First-principles data

| Compound | Space group | Functional | Volume [Å³/atom] |
|---|---|---|---|
| Ir2S3 | Pbcn | r2SCAN-L | 16 |
| Be2LaN2 | I4/mcm | r2SCAN+rVV10 | 12 |
| RuCuO4 | Pnc2 | HSE06 hybrid DFT | 10 |
| Pt2Co7Y3 | R-3m | r2SCAN meta-GGA | 16 |